First-principles data

Q: What does r²SCAN give for AgLuNa2O3 (space group P4/mmm, #123)?
A: The magnetic moment is 0.00 μB/atom.

Q: What does GGA-PBE give for Na3POS3 (space group Cmc2_1, #36)?
A: The magnetic moment is 0.00 μB/atom.

Task: estimate the r²SCAN+U result for MnFrF3 (space group P6_3/mmc, #194).
Answer: magnetic moment 0.00 μB/atom

Task: estimate the r²SCAN result for PrCu2In (space group Fm-3m) (remark: 4f moments left out).
Answer: magnetic moment 0.00 μB/atom

Q: What does r²SCAN+rVV10 give for K3As2F9 (space group P321, #150)?
A: The magnetic moment is 0.00 μB/atom.

Task: estimate the r²SCAN result for NbOsNa2O6 (space group C2/m, #12).
Answer: magnetic moment 0.00 μB/atom

Task: estimate the GGA-PBE result for OsTh2Te (space group R-3m, #166).
Answer: magnetic moment 0.00 μB/atom

Q: What does GGA-PBEsol give for MnGeF6 (space group R-3, #148)?
A: The magnetic moment is 0.00 μB/atom.

Q: What does r²SCAN give for Sc2Zr5Cd9 (space group P4/mmm)?
A: The magnetic moment is 0.08 μB/atom.

Task: estimate the r²SCAN+rVV10 result for MnCs4SeCl4 (space group P-4m2, #115).
Answer: magnetic moment 0.00 μB/atom

Task: estimate the r²SCAN+D4 result for Se4O12 (space group I-4, #82).
Answer: magnetic moment 0.00 μB/atom

Q: What does GGA-PBE give for AlCrSe3 (space group Pnma)?
A: The magnetic moment is 0.00 μB/atom.

Q: What does r²SCAN give for Fe8Cs3As8 (space group P4/mmm, #123)?
A: The magnetic moment is 0.00 μB/atom.

Task: estimate the r²SCAN result for Pt5Mg3 (space group Cmmm, #65).
Answer: magnetic moment 0.00 μB/atom

Task: estimate the GGA-PBE result for GaMgY (space group P4/nmm, #129).
Answer: magnetic moment 0.00 μB/atom

Task: estimate the HSE result for Sr2Ge3O8 (space group P-1, #2).
Answer: magnetic moment 0.00 μB/atom

Q: What does r²SCAN give for ZrS (space group P4/nmm, #129)?
A: The magnetic moment is 0.00 μB/atom.

Q: What does r²SCAN+D4 give for SO3ClF (space group P2_1, #4)?
A: The magnetic moment is 0.00 μB/atom.

Task: estimate the r²SCAN+rVV10 result for Rb2IrTlH6 (space group Fm-3m).
Answer: magnetic moment 0.00 μB/atom

Q: What does r²SCAN+U give for CoMnCrO4 (space group Imma)?
A: The magnetic moment is 0.00 μB/atom.

Q: What does BEEF-vdW give for ZrBiLiF8 (space group I-4, #82)?
A: The magnetic moment is 0.00 μB/atom.

Task: estimate the r²SCAN result for Bi4HoSb12 (space group R-3m, #166) (remark: 4f moments left out).
Answer: magnetic moment 0.00 μB/atom

Task: estimate the r²SCAN result for CaAl2Sb2O7 (space group R32).
Answer: magnetic moment 0.00 μB/atom

Task: estimate the HSE result for Be2BO3HF2 (space group C2, #5).
Answer: magnetic moment 0.00 μB/atom